Computed values

When zinc-blende BP is calculated with HSE06+D3, the magnetic moment per atom is 0.00 μB/atom. We ran r²SCAN+rVV10 with HSE06 band edges on a film of rhombohedral RbHoO₂(0001) on cubic Ge(111) (remark: 4f levels left out) and found that its barrier height for holes going from RbHoO₂ to Ge is -0.973 eV and its barrier height for electrons going from Ge to RbHoO₂ is 3.42 eV.